DFT results

Fe6ZrGe4 (R-3m); r2SCAN; cell volume V (hexagonal axes, Z = 3) 450.8 Å³
Cs3Ni2P2 (C2/m); r2SCAN+rVV10; unit cell volume 391.6 Å³; number of formula units Z 2; volume per atom 27.97 Å³
antifluorite Mg2Si; MS-PBEl; conventional cell volume 258.6 Å³; number of atoms in the cell 12
Pb2Ir4Cu3 (P-3m1); rVV10; cell volume 150.4 Å³; number of atoms in the cell 9
InCo2Th2 (Cmmm); r2SCAN+rVV10; volume of the conventional unit cell (10 atoms) 211.2 Å³; volume per atom 21.12 Å³
NiCuPt (P3m1); r2SCAN; unit cell volume 77.23 Å³; number of atoms in the cell 6; volume per atom 12.87 Å³
V2Ca2O7 (P-1); r2SCAN; cell volume 289.1 Å³; number of formula units Z 2
A15 Mo3Si (Pm-3n); LDA; conventional cell volume (8 atoms) 113.0 Å³; volume per atom 14.12 Å³
BaAs3 (C2/m); HSE06; cell volume (16 atoms) 445.3 Å³
WTiO5 (Cm); PBEsol; unit cell volume 183.4 Å³; number of formula units Z 2
CoYSi (P4/nmm); r2SCAN; unit-cell volume (Z = 2) 105.2 Å³
Y2SbSe (Pmmn); r2SCAN; conventional cell volume 215.5 Å³; number of atoms in the cell 8
ZrTiSnS6 (P1); rev-vdW-DF2; unit cell volume (Z = 1) 196.9 Å³; volume per atom 21.88 Å³
ordered InP0.25As0.75 (Amm2); r2SCAN; unit cell volume 444.5 Å³; number of atoms in the cell 16; volume per atom 27.78 Å³
Zr2HfS3Se3 (P3m1); HSE06+D3(BJ); unit cell volume (Z = 1) 202.6 Å³; volume per atom 22.51 Å³
InAuPd5Sb (Amm2); r2SCAN; volume of the conventional unit cell (Z = 2) 264.2 Å³